Calculated properties

r2SCAN+rVV10 run on L12 LaPd3 (space group Pm-3m) finished: cell volume (Z = 1) = 73.29 Å³
DFT-PBEsol run on Sn2GeSi5 (space group Amm2) finished: cell volume = 377.8 Å³, number of formula units Z = 2
r2SCAN+SOC run on TiMoSi2C4 (space group P3m1) finished: cell volume = 93.51 Å³, number of atoms in the cell = 8
BEEF-vdW run on C54 TiGe2 finished: cell volume = 389.0 Å³, number of atoms in the cell = 24
DFT-PBEsol run on BiNi2GaO6 (space group R3) finished: cell volume (hexagonal axes, Z = 3) = 313.4 Å³
DFT-r2SCAN run on Fr2MgZn3F12 (space group R-3m) finished: cell volume (hexagonal axes) = 828.9 Å³, number of atoms in the cell = 54
DFT-r2SCAN run on LiBH4 (space group F-43m) finished: cell volume = 198.7 Å³, number of formula units Z = 4, volume per atom = 8.280 Å³
r2SCAN+rVV10 run on LiSi2As3 (space group Cc) finished: cell volume (Z = 4) = 507.6 Å³
MACE-MPA-0 (machine-learned potential) run on Y6FeO12 (space group R-3) finished: cell volume (hexagonal axes) = 779.0 Å³, number of formula units Z = 3
DFT (LDA) run on Al4Se3S3 (space group Cm) finished: cell volume = 410.8 Å³, number of atoms in the cell = 20
MACE-MPA-0 (machine-learned potential) run on MnFe2Al3 (space group P4/mmm) finished: cell volume = 73.05 Å³, number of atoms in the cell = 6
r2SCAN+U run on Cr5F13 (space group P21/m) finished: cell volume (36 atoms) = 446.0 Å³
DFT-r2SCAN run on CaLa2Ir (space group R3m) finished: cell volume (hexagonal axes, 12 atoms) = 454.8 Å³
DFT-r2SCAN run on RbAl(SeO3)2 (space group R-3m) finished: cell volume (hexagonal axes, Z = 3) = 456.6 Å³
DFT-r2SCAN run on Ta2V4O9 (space group P-3c1) finished: cell volume = 326.1 Å³, number of atoms in the cell = 30, volume per atom = 10.87 Å³
DFT (LDA) run on C2Si (space group P3m1) finished: cell volume = 52.33 Å³, number of formula units Z = 2